compound	space group	functional	result
hexagonal La6RhSn2	P-62m, no. 189	r²SCAN	volume of the unit cell (9 atoms) 283.5 Å³; volume per atom 31.50 Å³
cubic Y3Fe5O12	Ia-3d, no. 230	r2SCAN+U	volume of the unit cell 1904 Å³; number of formula units Z 8
tetragonal In2Al2PAs3	P-4m2, no. 115	PBEsol	volume of the unit cell 198.0 Å³; number of formula units Z 1; volume per atom 24.75 Å³
HfNi6Be6	C2/m	r²SCAN	volume of the unit cell (Z = 2) 260.3 Å³
VF3	P21/c	r2SCAN+U	volume of the unit cell 205.3 Å³; number of formula units Z 4
Sc3ZnO	P63/m	r²SCAN	volume of the unit cell 167.2 Å³; number of atoms in the cell 10
triclinic SnSiGe2O8	P-1, no. 2	SevenNet-0 (machine-learned potential)	volume of the unit cell 119.5 Å³; number of formula units Z 1
triclinic C2H7N4SBr	P-1, no. 2	r2SCAN+rVV10	volume of the unit cell 325.2 Å³; number of formula units Z 2; volume per atom 10.84 Å³
orthorhombic Pb2HfOS3	Immm, no. 71	MS1	volume of the unit cell 311.1 Å³; number of formula units Z 2
Cs2NaMnH6	P-3m1	r²SCAN	volume of the unit cell (10 atoms) 189.4 Å³
SmCuO2	R-3m	r²SCAN	volume of the unit cell (hexagonal axes) 198.1 Å³; number of formula units Z 3; volume per atom 16.51 Å³
trigonal GaAlAs2	P3m1, no. 156	PET-OMat-S (machine-learned potential)	volume of the unit cell 94.69 Å³; number of formula units Z 1
Sc5Pd4Pt5ZnSn4	I-4	LDA	volume of the unit cell 645.6 Å³; number of atoms in the cell 38
cubic TiPdNiAl	F-43m, no. 216	LDA	volume of the unit cell (Z = 4) 212.1 Å³
BiAlO3	Cm	HSE06	volume of the unit cell (Z = 2) 119.4 Å³; volume per atom 11.94 Å³
orthorhombic AgIBr	Cmce, no. 64	r2SCAN+rVV10	volume of the unit cell 721.9 Å³; number of formula units Z 8; volume per atom 30.08 Å³
tetragonal Sc5Co4Sn	P4/mmm, no. 123	optPBE-vdW	volume of the unit cell 168.0 Å³; number of atoms in the cell 10; volume per atom 16.80 Å³
rhombohedral CaLa2Pt	R3m, no. 160	r²SCAN	volume of the unit cell (hexagonal axes, 12 atoms) 455.5 Å³
hexagonal GeO2	P6_322, no. 182	PBEsol	volume of the unit cell (Z = 4) 211.1 Å³
triclinic Mo4Ag	P-1, no. 2	PET-OMAD-S (machine-learned potential)	volume of the unit cell 78.07 Å³; number of formula units Z 1; volume per atom 15.61 Å³
orthorhombic Sc37Si30S7	Cmm2, no. 35	r²SCAN	volume of the unit cell (Z = 2) 2793 Å³
rhombohedral Li4CaN2	R-3m, no. 166	LDA	volume of the unit cell (hexagonal axes) 243.6 Å³; number of atoms in the cell 21
rhombohedral Lu2SbAs	R-3m, no. 166	r²SCAN	volume of the unit cell (hexagonal axes) 303.8 Å³; number of formula units Z 3; volume per atom 25.32 Å³
VPd7	I4/mmm	r²SCAN	volume of the unit cell (16 atoms) 234.7 Å³
orthorhombic Ca2LaGa3	Cmmm, no. 65	r²SCAN	volume of the unit cell (Z = 4) 605.5 Å³
trigonal CaMgPd2Al2	P-3m1, no. 164	r²SCAN	volume of the unit cell 116.6 Å³; number of atoms in the cell 6
Ru2Co4Cu	R3m	PBEsol	volume of the unit cell (hexagonal axes) 242.3 Å³; number of formula units Z 3; volume per atom 11.54 Å³
orthorhombic WSnO4	Pnna, no. 52	PBEsol	volume of the unit cell 326.6 Å³; number of formula units Z 4
tetragonal Y2Ni4GaSn3	P-4m2, no. 115	r²SCAN	volume of the unit cell (10 atoms) 183.0 Å³; volume per atom 18.30 Å³
triclinic C12H4I4O2S4	P-1, no. 2	vdW-DF2	volume of the unit cell (26 atoms) 479.0 Å³
hexagonal RhAl	P6_3/mmc, no. 194	PBEsol	volume of the unit cell (4 atoms) 55.10 Å³
AuCuIn2Pb4	P3m1	BEEF-vdW	volume of the unit cell 235.4 Å³; number of atoms in the cell 8